First-principles data

When Mg₇Am₆H₂₆ (#12) is calculated with r2SCAN, the nearest neighbours (Mg–H) is 1.85 Å and the nearest neighbours (Am–H) is 2.31 Å.

When VNb₆Rb₂Cl₁₈ (#148) is calculated with r²SCAN+U, the hole mass (in the ab plane) is 13 m_e and the hole mass (along c) is 4.0 m_e.

When LiMnSc4S8 (Cm) is calculated with r²SCAN shifted to the HSE06 gap, the refractive index at 589 nm (at 22° from a) is 2.43, the refractive index at 589 nm (along b) is 2.60 and the refractive index at 589 nm (at 12° from c) is 2.88.

We ran r2SCAN on Al₄Co₃Rh (#123) (+1.5% uniaxial strain parallel to [001]) and found that its lattice constant a is 2.856 Å, its lattice constant c is 11.61 Å, its density is 6.800 g/cm³, its mean distance to the nearest neighbour is 2.473 Å, its shortest distance from Rh to its first shell of neighbours is 2.556 Å and its longest distance from Rh to its first shell of neighbours is 2.970 Å.

We ran HSE06 on Ag₂RaSiS₄ (#23) (applied [010]–[001] shear of +2.4%) and found that its electron effective mass is 0.25 m_e.

When GaAu₃Cu₃ (#176) is calculated with r2SCAN, the states at the Fermi level is 0.26 per eV per atom.

We ran r2SCAN on WMo2 (Cmcm) and found that its plasma frequency is 7.55 eV, its rms Fermi velocity is 8.37 ×10⁵ m/s, its resistivity times mean free path is 7.66 ×10⁻¹⁶ Ω m², its lowest plasma frequency is 7.46 eV, its highest plasma frequency is 7.69 eV and its resistivity times mean free path along best axis is 7.30 ×10⁻¹⁶ Ω m².

We ran PBEsol on Cu3SnTe4 (I-42m) (remark: without LO-TO splitting) and found that its highest zone-center phonon is 193 cm-1.